Compound, Symmetry, System, Method, Result
Cs2SrH4, I4/mmm, on the lattice of Cs2CaH4, PBEsol, lowest optical phonon at the zone centre (negative if imaginary) 48.77 cm⁻¹; mean electronic relative permittivity 3.556; long-wavelength refractive index (mean over directions) 1.886; birefringence (extraordinary less ordinary index) 0.009
Mg3MoO6, R3, -, r²SCAN, bulk modulus 150 GPa
RbAgTiCl6, P312, -, r2SCAN+rVV10, energy above hull 68 meV/atom; cohesive energy 3.57 eV/atom; density 2.85 g/cm³
CaPt2AuB, I4mm, -, r²SCAN, shear modulus 52 GPa; Young's modulus 141 GPa